When Hf3VSe8 (C2/m) is calculated with r2SCAN+rVV10 (remark: doubtful), the conventional cell volume (Z = 2) is 573.5 Å³.